DFT results

Compound  Symmetry  System  Method  Remark  Result
α-quartz SiO2  P3221  S on O's site next to interstitial K  HSE06  the host may rearrange around S_O–K_i(-1); shallow levels aren't counted  lowest stable charge state -1 e
CdF8H2Pd  C2/m  -  r2SCAN+rVV10  -  m*_DOS (electrons) 8.5 m₀; 300 K effective density of conduction-band states NC 6.3e+20 cm^-3; energy separation to the next conduction band 0.26 eV; hole effective mass 5.2 m₀; hole DOS mass mdh 6.8 m₀; effective DOS Nv (T = 300 K) 4.4e+20 cm^-3
cristobalite-type AsBO4  -  -  r2SCAN  -  largest linear electro-optic coefficient 2.30 pm/V; maximum electro-optic figure of merit n³r 11.1 pm/V; largest n³r divided by the dielectric constant along the field 2.03 pm/V
CuNpRbS3  Cmcm  -  HSE06  -  largest local magnetic moment (spin contribution) 3.141 Bohr magnetons
InMgS4Y  Imma  In_Mg center  r2SCAN with HSE06 band edges  further charges may be stable  (+1/0) charge transition level above the VBM 1.70 eV; (+1/0) charge transition level below the CBM 0.02 eV
CsRbSrSe2O8  R3m  -  HSE06  -  theoretical E_gap 6.1 eV
Ru4Al3B2  P4/mmm  dilute Fe solute  r2SCAN  it replaces Al  enthalpy of solution at saturation -0.03 eV; solute-induced volume change -1.0 Å³ per solute atom; impurity magnetic moment 2.8 Bohr magnetons
Au3Ba3Ga2  Cmcm  -  r2SCAN  -  average QTAIM charge of Ba 1.22 e; average QTAIM charge of Au -1.22 e; average QTAIM charge of Ga 0.01 e